Computed values

C18H12Br2N2Pd (P-1) by r2SCAN+rVV10 => unit-cell volume (70 atoms) 781.9 Å³
ScSbO4 (P2/c) by r²SCAN => unit-cell volume 139.9 Å³, number of formula units Z 2
intermetallic InAg2Sn4 (C2/m) by PBEsol => unit-cell volume 342.0 Å³, number of formula units Z 2, volume per atom 24.43 Å³
intermetallic CoPt5Cu6 (P-62m) by EAM (force field) => unit-cell volume (Z = 1) 150.4 Å³, volume per atom 12.53 Å³
MgScPtCu (F-43m) by r²SCAN => unit-cell volume (16 atoms) 261.2 Å³
Zn4S2SeTe (I-42m) by vdW-DF3-opt2 => unit-cell volume 359.3 Å³, number of atoms in the cell 16, volume per atom 22.46 Å³
CdEr3N (Pm-3m) by HISS => unit-cell volume 108.6 Å³, number of atoms in the cell 5, volume per atom 21.72 Å³
chalcopyrite InGaP2 by HSE06 => unit-cell volume 365.8 Å³, number of formula units Z 4
tantalum tungsten molybdenum carbide TaWMo2C4 (P3m1) by r²SCAN => unit-cell volume 85.36 Å³, number of formula units Z 1
BaCo2SbAs (I4mm) by HSE06 (remark: doubtful: the cells may be in different spin or electronic states, so their differences needn't come from the stated change) => unit-cell volume (10 atoms) 207.2 Å³
intermetallic RbCd5 (P6/mmm) by PBEsol => unit-cell volume 157.9 Å³, number of formula units Z 1, volume per atom 26.31 Å³
intermetallic CaAu3Sn3 (P21/m) by PET-MAD-S 1.6 (machine-learned potential) => unit-cell volume 332.7 Å³, number of formula units Z 2
indium gallium phosphide InGa2P3 (P3m1) by r2SCAN+rVV10 => unit-cell volume (6 atoms) 131.0 Å³
neodymium cobalt gallium hydride NdCoGaH (P4/nmm) by r²SCAN => unit-cell volume 126.7 Å³, number of atoms in the cell 8, volume per atom 15.84 Å³
Si (C2/m) by modified Tersoff (force field) => unit-cell volume 335.2 Å³, number of atoms in the cell 16
lead gallium oxide PbGa4O7 (C2/c) by r²SCAN => unit-cell volume (Z = 4) 689.8 Å³
intermetallic Nd4FeIn (F-43m) by PBE => unit-cell volume 2683 Å³, number of formula units Z 16, volume per atom 27.95 Å³
Ta2W2Re (I4mm) by HISS+SOC => unit-cell volume 163.0 Å³, number of formula units Z 2
intermetallic Ba2Pb (Fm-3m) by HSE06 => unit-cell volume (Z = 4) 614.9 Å³, volume per atom 51.24 Å³
potassium indium telluride KInTe2 (I4/mcm) by PBE+D3(BJ) => unit-cell volume 535.7 Å³, number of atoms in the cell 16
orthorhombic tridymite (SiO2) (C2221) by MACE-MPA-0 (machine-learned potential) => unit-cell volume 379.2 Å³, number of formula units Z 8, volume per atom 15.80 Å³
MnBr2 (Cm) by r2SCAN+rVV10 => unit-cell volume 651.1 Å³, number of atoms in the cell 24
hafnium telluride Hf2Te (Cmcm) by PET-OMat-S (machine-learned potential) => unit-cell volume (12 atoms) 264.5 Å³, volume per atom 22.04 Å³
CuGa2PSe2 (I-4m2) by PET-MAD-S 1.6 (machine-learned potential) => unit-cell volume (Z = 2) 255.7 Å³
intermetallic V5MoFe4 (P4/mmm) by r²SCAN (remark: doubtful) => unit-cell volume 131.0 Å³, number of atoms in the cell 10
NbPdSi (Pnma) by r²SCAN => unit-cell volume (Z = 4) 180.7 Å³
intermetallic PdCu2Zn (P4/mmm) by r²SCAN => unit-cell volume (Z = 1) 51.04 Å³
tungsten chromium phosphide W5CrP2 (P-4m2) by r²SCAN => unit-cell volume 113.4 Å³, number of atoms in the cell 8, volume per atom 14.18 Å³
tantalum zinc nitride Ta2Zn4N (P3) by r²SCAN => unit-cell volume 873.2 Å³, number of atoms in the cell 63, volume per atom 13.86 Å³
Ge4S2SeTe (R3m) by MACE-MPA-0 (machine-learned potential) (remark: doubtful: the cell's symmetry or starting geometry may have kept it from a lower structure) => unit-cell volume (hexagonal axes) 538.5 Å³, number of formula units Z 3, volume per atom 22.44 Å³
intermetallic Y4Pd2Cu (R-3m) by r²SCAN => unit-cell volume (hexagonal axes) 500.9 Å³, number of atoms in the cell 21, volume per atom 23.85 Å³
HfV2MoO6 (R3) by PET-OMat-S (machine-learned potential) => unit-cell volume (hexagonal axes) 357.2 Å³, number of formula units Z 3